First-principles data

- LiGaI3 (lithium gallium iodide) (#11): r2SCAN+rVV10 rms displacement along one axis at 298 K (Li) 0.241 Å, rms displacement along one axis at 298 K (Ga) 0.141 Å, rms displacement along one axis at 298 K (I) 0.158 Å